Simulation summary

crystal & symmetry & functional & result \\
\hline
WP & I41/amd & MACE-MPA-0 (machine-learned potential) & unit-cell volume 240.2 Å³; number of atoms in the cell 16 \\
CaCd₂Sb₂ & P3̄m1, trigonal & vdW-DF-cx & volume of the conventional unit cell (Z = 1) 141.8 Å³; volume per atom 28.35 Å³ \\
PtPdTe₄ & P3̄m1, trigonal & OFR2 & cell volume V 146.7 Å³; number of atoms in the cell 6; volume per atom 24.44 Å³ \\
ordered Ga₀.₅Al₀.₅N & P6̄m2, hexagonal & DFT (PBE) & unit cell volume (4 atoms) 43.17 Å³ \\
Li₃H₃I₂ClBr₃ & Cm, monoclinic & DFT-LDA & volume of the conventional unit cell 518.3 Å³; number of formula units Z 2 \\
HfNb₂Cu & P4/mmm, tetragonal & WC & cell volume 68.28 Å³; number of atoms in the cell 4 \\
cubic potassium bismuthide & Fm3̄m, cubic & optB88-vdW & cell volume V (16 atoms) 622.6 Å³ \\
MgCuIn & F4̄3m, cubic & DFT (PBEsol) & cell volume V (Z = 4) 236.3 Å³ \\
HfTi3N4 & Cmmm & r2SCAN meta-GGA & unit-cell volume 161.1 Å³; number of atoms in the cell 16 \\
Hg₄SSe₂Te & P3m1, trigonal & DFT (PBEsol) & volume of the conventional unit cell (8 atoms) 234.5 Å³ \\
antifluorite sodium selenide & - & optB88-vdW & cell volume V 314.2 Å³; number of formula units Z 4 \\
V₂Fe & I4/mmm, tetragonal & DFT-LDA & conventional cell volume (6 atoms) 68.97 Å³ \\
In₃Al₂AsSb₄ & R3m, rhombohedral & PET-MAD-S 1.6 (machine-learned potential) & unit cell volume (hexagonal axes) 939.2 Å³; number of formula units Z 3; volume per atom 31.31 Å³ \\
gold(III) phosphate & I4̄, tetragonal & vdW-DF3-opt2 & cell volume 150.3 Å³; number of atoms in the cell 12; volume per atom 12.52 Å³ \\
AlAsSiS & P3m1, trigonal & PET-MAD-S 1.6+D3(BJ) (machine-learned potential) & unit cell volume 88.56 Å³; number of atoms in the cell 4 \\
Ca₂HgF₆ & R3̄m, rhombohedral & r²SCAN+rVV10 & conventional cell volume (hexagonal axes, Z = 3) 384.2 Å³ \\
NbMoS₄ & P2/m, monoclinic & DFT-LDA & unit cell volume 105.5 Å³; number of formula units Z 1; volume per atom 17.59 Å³ \\
Mg4La2AuAg & Amm2 & r2SCAN meta-GGA & cell volume V 1196 Å³; number of atoms in the cell 48 \\
Bi₄InGaSb₂Te₁₂ & Pm, monoclinic & DFT-LDA & unit cell volume (20 atoms) 631.7 Å³; volume per atom 31.58 Å³ \\
Ti₆PdPt & Pm3̄, cubic & DFT-LDA & volume of the conventional unit cell 120.3 Å³; number of formula units Z 1; volume per atom 15.04 Å³ \\
ZrTi₆Ge₄ & R3̄m, rhombohedral & r2SCAN meta-GGA & unit-cell volume (hexagonal axes) 545.9 Å³; number of atoms in the cell 33 \\
LuSbI₆ & C2, monoclinic & SevenNet-0+D3(BJ) (machine-learned potential) & conventional cell volume (16 atoms) 645.9 Å³; volume per atom 40.37 Å³ \\
orthorhombic LaInO3 & Pnma & r2SCAN meta-GGA & unit-cell volume 281.6 Å³; number of atoms in the cell 20; volume per atom 14.08 Å³ \\
NiCu₂Zn & P4/mmm, tetragonal & DFT (PBE) & volume of the conventional unit cell (4 atoms) 48.21 Å³ \\